Simulation summary

When stannite-type Cu2CoSnS4 is calculated with HSE06+D3 (remark: D3 may have made this false; in its own antiferromagnetic order), the net moment is 0.00 μB/formula unit.

We ran r²SCAN on CaMgBe4P4 (space group P2/m) and found that its total magnetic moment per formula unit is 0.00 μB.

We ran HSE06+D3 on trigonal YZnAsS (space group P3m1) and found that its total spin moment is 0.00 μB/formula unit.

When tetragonal Ca8Y (space group I4/mmm) is calculated with GGA-PBEsol, the magnetic moment per formula unit is 0.00 μB.

When monoclinic Li4RuMnO6 (space group C2) is calculated with r²SCAN (remark: another spin order may be lower), the magnetic moment per formula unit is 1.00 μB.

We ran r²SCAN on hexagonal LiTiW3Si8N16 (space group P-6m2) and found that its total magnetic moment is 0.00 μB per formula unit.

When monoclinic CaFeAgAs2 (space group P21/c) is calculated with r²SCAN, the total magnetic moment is 0.00 μB/formula unit.

When tetragonal UPd2Ge2 (space group I4/mmm) is calculated with DFT-LDA (remark: not the ground state), the net moment is 2.10 μB/formula unit.

When tetragonal NaW3Si6 (space group P4/mmm) is calculated with r²SCAN+rVV10, the net moment m per formula unit is 0.00 μB.

We ran r²SCAN on cubic NiGaAl (space group F-43m) and found that its total magnetic moment per formula unit is 0.00 μB.

When trigonal KLa2PTe2 (space group P-3m1) is calculated with r²SCAN+rVV10, the total spin moment per formula unit is 0.00 μB.

When Mg2CdTe3 (space group Cc) is calculated with r²SCAN, the net moment per formula unit is 0.00 μB.

We ran r²SCAN+U on orthorhombic Ga2O3 (space group Pnma) and found that its net magnetic moment is 0.00 μB/formula unit.

We ran r²SCAN+rVV10 on tetragonal AgCu2AsSe4 (space group I-42m) and found that its magnetic moment is 0.00 μB per formula unit.

When NaCu9Ge4 (space group I4/mcm) is calculated with r²SCAN, the total magnetic moment is 0.00 μB/formula unit.

When trigonal VO2 (space group P-3m1) is calculated with PBE+D3(BJ) (remark: another spin order may be lower), the total magnetic moment is 1.00 μB/formula unit.

When cubic Li2PtGa (space group F-43m) is calculated with r²SCAN+rVV10, the net moment is 0.00 μB/formula unit.

When MoRu2Co (space group P-6m2) is calculated with DFT-LDA (remark: another spin order may be lower), the total spin moment is 0.95 μB per formula unit.

We ran r²SCAN+rVV10 on K2La2ZnS5 (space group P3m1) and found that its total spin moment is 0.00 μB/formula unit.

We ran r²SCAN+U on HoCrTeO6 (space group P-31c) (remark: 4f moments left out) and found that its total spin moment is 0.00 μB per formula unit.

When Gd2CuPtAl8Ge4 (space group C2/m) is calculated with r²SCAN (remark: another spin order may be lower), the magnetic moment is 14.27 μB/formula unit.

When cubic Sr3IrO6 (space group Fm-3m) is calculated with PBEsol+SOC, the net moment is 0.06 μB/formula unit.

We ran LDA+SOC on MnZnSe2 (space group R-3m) (remark: not the ground state) and found that its net moment m per formula unit is 4.53 μB.

When rhombohedral Sr6ScAl(BO3)6 (space group R-3) is calculated with r²SCAN, the magnetic moment per formula unit is 0.00 μB.